Simulation summary

Within r2SCAN shifted to the HSE06 gap with spin–orbit coupling, PbRa3S4 (Pmmm) is found to have a calculated onset energy in excess of the band gap E_g of 0.10 eV, a direct absorption edge (α = 10 μm⁻¹) of 2.49 eV, a linear absorption coefficient (direct transitions, 589 nm) of 0.00 per μm and an ideal solar cell efficiency η (thickness L = 0.5 μm, direct absorption) of 15.6 %.